Calculated properties

| Compound | Space group | Theory | Result | expt. |
|---|---|---|---|---|
| tetragonal SrCl2F8 | I422, no. 97 | r²SCAN | E_above_hull 33 meV per atom; cohesive energy Ec 2.65 eV/atom; crystal density 2.94 g/cm³ | - |
| orthorhombic TiNbCr | Imma, no. 74 | r²SCAN | bulk modulus 118 GPa | - |
| orthorhombic NaFeO2 | Pna2_1, no. 33 | r2SCAN+U | E_above_hull 0.0 meV per atom; crystal density 3.39 g/cm³ | density = 3.36 g/cm³ (β, orthorhombic, calculated from X-ray cell) |
| orthorhombic AgScSbS4 | Imma, no. 74 | r²SCAN | reflectivity (450 nm) 27 %; reflectivity (550 nm) 30 %; reflectivity (633 nm) 25 %; reflectivity (650 nm) 24 % | - |